Simulation summary

formula	symmetry	system	method	remark	result
CaP2Sr2	Ibam	point defect C_P	r2SCAN+rVV10 with HSE06 band edges	-	ZPL for capture of a valence-band hole (initial charge state -1) 1.02 eV; Franck–Condon shift for hole capture at charge -1 0.41 eV; average phonon energy ⟨ħω⟩ for hole trapping at a defect of charge -1 24 meV; S (Huang–Rhys, lower bound) for h⁺ capture at q = -1 17.3; classical barrier ΔEb for non-radiative hole capture in the -1 charge state 0.23 eV; emission peak energy for radiative hole capture in charge state -1 0.61 eV
O12P4RbTm	P21/c	point defect Mg_Tm	r2SCAN with HSE06 band edges	further charges may be stable	zero-phonon line energy E_ZPL for capture of an electron by the defect with charge 0 5.52 eV; Franck-Condon shift dFC for capture of an electron by a center of charge 0 1.88 eV; average vibrational quantum for electron capture by a centre of charge 0 86 meV; HR factor S, lower limit (e⁻ capture, charge state 0) 21.8; classical barrier for electron capture by multiphonon emission at a center of charge 0 1.76 eV; Eem (radiative e⁻ capture, initial charge 0) 3.64 eV
Al2MgO6Ti	R3	point defect Sc_Mg	r2SCAN with HSE06 band edges	further charges may be stable	ZPL for capture of a valence-band hole (initial charge state 0) 4.04 eV; Franck–Condon shift for hole capture at charge 0 0.91 eV; average phonon energy ⟨ħω⟩ for hole trapping at a defect of charge 0 82 meV; S (Huang–Rhys, lower bound) for h⁺ capture at q = 0 11.1; classical barrier ΔEb for non-radiative hole capture in the 0 charge state 2.71 eV; emission peak energy for radiative hole capture in charge state 0 3.13 eV
tetragonal BiOCl	P4/nmm	interstitial O	r2SCAN+rVV10 with HSE06 band edges	-	ZPL for capture of a valence-band hole (initial charge state -2) 2.34 eV; Franck–Condon shift for hole capture at charge -2 1.22 eV; emission peak energy for radiative hole capture in charge state -2 1.12 eV; PL FWHM (300 K, hole capture, initial charge -2) 0.63 eV